Within r²SCAN, Ga3Ir (P4_2/mnm, no. 136) is found to have a conventional cell volume of 281.0 Å³ and a number of atoms in the cell of 16. Within r²SCAN, IrHoSi (Pnma, no. 62) is found to have a conventional cell volume of 211.6 Å³ and a number of atoms in the cell of 12. Within r²SCAN, RuLaGeF (P4/nmm, no. 129) is found to have a volume of the conventional unit cell (8 atoms) of 145.3 Å³. Pt2SSe2Te (P3m1, no. 156) was studied in DFT-LDA, where its unit cell volume equals 120.6 Å³ and its number of formula units Z equals 1. Within r²SCAN, VCrIr2 (P4/mmm) is found to have a volume of the conventional unit cell of 54.44 Å³ and a number of formula units Z of 1. Within r²SCAN, Zr3Co2Rh (Cmmm) is found to have a unit cell volume of 203.6 Å³ and a number of formula units Z of 2. BiAlB2O6 (C2, no. 5) was studied in HSEsol, where its cell volume V equals 275.0 Å³ and its number of formula units Z equals 2. Within PET-MAD-S 1.6 (machine-learned potential), MgCs2Br4 (I4/mmm, no. 139) is found to have a unit cell volume of 517.1 Å³, a number of formula units Z of 2 and a volume per atom of 36.94 Å³. Within PET-OMat-S (machine-learned potential), Fe2Pt3PdNi2 (Pmm2) is found to have a volume of the conventional unit cell (8 atoms) of 109.1 Å³. Within DFT-LDA, Ca4GeBr4 (P-43m, no. 215) is found to have a unit-cell volume of 296.3 Å³ and a number of atoms in the cell of 9. Within PET-OMat (a learned potential that was trained on PBE), at its own relaxed structure and not DFT's, cubic Laves phase Al2Lu (Fd-3m, no. 227) is found to have a volume of the unit cell of 466.3 Å³ and a number of formula units Z of 8. Within r²SCAN, Ga3InPAs2Sb (P1, no. 1) is found to have a unit-cell volume of 199.0 Å³ and a number of atoms in the cell of 8. CuGeP2 (I-42d, no. 122) was studied in r²SCAN, where its cell volume equals 297.3 Å³ and its number of formula units Z equals 4. Ni4Mo5 (I4/mmm, no. 139) was studied in r²SCAN, where its volume of the unit cell equals 239.6 Å³, its number of formula units Z equals 2 and its volume per atom equals 13.31 Å³. Within r²SCAN, IrCaRbH6 (F-43m, no. 216) is found to have a cell volume (36 atoms) of 462.5 Å³ and a volume per atom of 12.85 Å³. Within r2SCAN+D4, HCl (hydrogen chloride) (R-3c, no. 167) is found to have a cell volume (hexagonal axes, 36 atoms) of 708.1 Å³.